Simulation summary

r²SCAN+rVV10 run on tetragonal Mo2Nb3 [No. 139] finished: unit cell volume (10 atoms) = 168.0 Å³
DFT (PBE) run on β-brass (CuZn) [No. 221] finished: unit cell volume (2 atoms) = 26.15 Å³